{"compound": "WO2(SeO3)", "space_group": "Cc", "method": "r2SCAN meta-GGA", "elastic tensor component C44 [GPa]": 43.3, "elastic tensor component C55 [GPa]": 48.9, "elastic tensor component C66 [GPa]": 21.2, "elastic tensor component C15 [GPa]": 10.9, "elastic tensor component C25 [GPa]": -9.2, "elastic tensor component C35 [GPa]": -34.4}
{"compound": "Sc7CI12", "space_group": "R3", "method": "r2SCAN+rVV10", "elastic tensor component C11 [GPa]": 42.5, "elastic tensor component C12 [GPa]": 10.5, "elastic tensor component C13 [GPa]": 9.6, "elastic tensor component C33 [GPa]": 53.8, "elastic tensor component C44 [GPa]": 15.9, "elastic tensor component C14 [GPa]": -2.9}
{"compound": "YBiO4", "space_group": "P2_1/c", "method": "r2SCAN meta-GGA", "elastic tensor component C46 [GPa]": 5.8}
{"compound": "Ruddlesden–Popper Na2Eu2Ti3O10", "method": "r2SCAN meta-GGA", "elastic tensor component C11 [GPa]": 280, "elastic tensor component C12 [GPa]": 62.1, "elastic tensor component C13 [GPa]": 81.3, "elastic tensor component C33 [GPa]": 179, "elastic tensor component C44 [GPa]": 47.5, "elastic tensor component C66 [GPa]": 84.5}
{"compound": "La3Cu4Al2", "space_group": "C2/m", "method": "r2SCAN meta-GGA", "elastic tensor component C11 [GPa]": 90.5, "elastic tensor component C12 [GPa]": 55.7, "elastic tensor component C13 [GPa]": 57.6, "elastic tensor component C22 [GPa]": 126, "elastic tensor component C23 [GPa]": 48.5, "elastic tensor component C33 [GPa]": 91.0}
{"compound": "Sc2PtAl3", "space_group": "R-3m", "method": "r2SCAN meta-GGA", "elastic tensor component C11 [GPa]": 216, "elastic tensor component C12 [GPa]": 62.9, "elastic tensor component C13 [GPa]": 71.6, "elastic tensor component C33 [GPa]": 250, "elastic tensor component C44 [GPa]": 78.3, "elastic tensor component C14 [GPa]": 2.9}
{"compound": "VMoO5", "space_group": "Cm", "method": "r2SCAN+U+rVV10", "elastic tensor component C11 [GPa]": 254, "elastic tensor component C12 [GPa]": 96.2, "elastic tensor component C13 [GPa]": 81.7, "elastic tensor component C22 [GPa]": 268, "elastic tensor component C23 [GPa]": 59.9, "elastic tensor component C33 [GPa]": 83.0}
{"compound": "Sr3Fe3TaSi2O14", "space_group": "P321", "method": "r2SCAN+U", "elastic tensor component C11 [GPa]": 133, "elastic tensor component C12 [GPa]": 73.3, "elastic tensor component C13 [GPa]": 72.8, "elastic tensor component C33 [GPa]": 194, "elastic tensor component C44 [GPa]": 42.9, "elastic tensor component C14 [GPa]": -7.9}